Within r2SCAN meta-GGA, CuGe2SiSr (I4mm, no. 107) is found to have a unit cell volume of 191.7 Å³ and a number of formula units Z of 2.
As2CaLaPd2 (P-3m1, no. 164) was studied in DFT (PBEsol), where its unit cell volume equals 127.2 Å³ and its number of atoms in the cell equals 6.
Within r2SCAN meta-GGA, Bi2CdSr (I4/mmm, no. 139) is found to have a unit cell volume (16 atoms) of 508.8 Å³.
GaIn2MgSn2 (Ibam, no. 72) was studied in r2SCAN meta-GGA, where its unit cell volume equals 608.2 Å³ and its number of formula units Z equals 4.
Within r2SCAN meta-GGA, AgF6Te (Fm-3m, no. 225) is found to have a unit cell volume (32 atoms) of 636.4 Å³.
Al3AuGe2Y3 (P-62m, no. 189) was studied in r2SCAN meta-GGA, where its unit cell volume equals 182.5 Å³ and its number of atoms in the cell equals 9.
Within r2SCAN meta-GGA, Be2IrV (Fm-3m, no. 225) is found to have a unit cell volume (Z = 4) of 175.5 Å³ and a volume per atom of 10.97 Å³.
Within HSEsol, Cs2Sb2Te5Zn (Pnma, no. 62) is found to have a unit cell volume of 1488 Å³ and a number of atoms in the cell of 40.
Be17Ca12O29 (F-43m, no. 216) was studied in r2SCAN meta-GGA, where its unit cell volume equals 2724 Å³ and its number of atoms in the cell equals 232.
BaCa3Te4 (Pm-3m) was studied in vdW-DF-cx, where its unit cell volume equals 277.0 Å³ and its number of atoms in the cell equals 8.
Within HSE06 hybrid DFT, MgBe2H6 (C222) is found to have a unit cell volume (18 atoms) of 178.9 Å³.
Ge4Pb3Sn (P3m1, no. 156) was studied in PET-MAD-S 1.6 (machine-learned potential), where its unit cell volume equals 249.8 Å³, its number of formula units Z equals 1 and its volume per atom equals 31.22 Å³.